DFT results

r²SCAN gives ZrIr₆Si₄ (space group P6̄m2, No. 187) a resistivity–mean free path product along the worst axis of 24.0 ×10⁻¹⁶ Ω m².